First-principles data

With HSE06, we obtain for CoZr6Br15 (cobalt zirconium bromide) [Im-3m, No. 229] a calculated minimum vertical gap between the valence and conduction bands of 1.69 eV and a calculated band gap including spin-orbit coupling of 1.66 eV.
With r2SCAN+U, we obtain for iron metagermanate clinopyroxene a calculated minimum vertical gap between the valence and conduction bands of 1.22 eV and a calculated band gap including spin-orbit coupling of 1.22 eV.
Calculations on Cd4Te3Se [P-43m, No. 215] with HSE06 yield a calculated minimum vertical gap between the valence and conduction bands of 1.44 eV, a calculated band gap including spin-orbit coupling of 1.17 eV and a calculated lowest direct energy gap with spin–orbit effects of 1.17 eV.
Calculations on Pb2ZnSi2O7 [Fddd, No. 70] with HSE06 yield a calculated minimum vertical gap between the valence and conduction bands of 4.56 eV.